Computed values

compound  symmetry  method  result
Rh2CrSn  P4/mmm  DFT (r2SCAN)  principal component of the electric field gradient at the tin site 3.18 ×10²¹ V/m²; asymmetry parameter η of the Sn EFG tensor 0.00
AcSF  P4/nmm  DFT (r2SCAN)  principal component of the electric field gradient at the fluorine site 0.46 ×10²¹ V/m²; asymmetry parameter η of the F EFG tensor 0.00
Mn3Mg2O8  C2/m  r2SCAN+U  principal component of the electric field gradient at the magnesium site 1.14 ×10²¹ V/m²; asymmetry parameter η of the Mg EFG tensor 0.86; Mg quadrupolar coupling magnitude 5.49 MHz; maximum magnesium nuclear quadrupole resonance (NQR) frequency 1.49 MHz
LaRbTe2O8  C2/c  DFT (r2SCAN)  principal component of the electric field gradient at the rubidium site 2.17 ×10²¹ V/m²; asymmetry parameter η of the Rb EFG tensor 0.63; Rb quadrupolar coupling magnitude 7.00 MHz; maximum rubidium nuclear quadrupole resonance (NQR) frequency 3.73 MHz; principal component of the electric field gradient at the lanthanum site 5.81 ×10²¹ V/m²; asymmetry parameter η of the La EFG tensor 0.77
Cr4Mn2Zn3C3  C2/c  DFT (r2SCAN)  principal component of the electric field gradient at the manganese site 2.32 ×10²¹ V/m²; asymmetry parameter η of the Mn EFG tensor 0.61; Mn quadrupolar coupling magnitude 18.5 MHz; maximum manganese nuclear quadrupole resonance (NQR) frequency 5.23 MHz
SnNd2S5  Pbam  DFT (r2SCAN)  principal component of the electric field gradient at the tin site 3.11 ×10²¹ V/m²; asymmetry parameter η of the Sn EFG tensor 0.32
RhPbNaF6  P4_2nm  DFT (r2SCAN)  principal component of the electric field gradient at the sodium site 0.40 ×10²¹ V/m²; asymmetry parameter η of the Na EFG tensor 0.54; Na quadrupolar coupling magnitude 1.01 MHz; maximum sodium nuclear quadrupole resonance (NQR) frequency 0.530 MHz; principal component of the electric field gradient at the lead site 8.30 ×10²¹ V/m²; asymmetry parameter η of the Pb EFG tensor 0.18
CsBaNpBr6  P-31c  r2SCAN+U  principal component of the electric field gradient at the cesium site 0.58 ×10²¹ V/m²; asymmetry parameter η of the Cs EFG tensor 0.00; Cs quadrupolar coupling magnitude 0.048 MHz; maximum cesium nuclear quadrupole resonance (NQR) frequency 0.010 MHz; principal component of the electric field gradient at the barium site 4.45 ×10²¹ V/m²; asymmetry parameter η of the Ba EFG tensor 0.00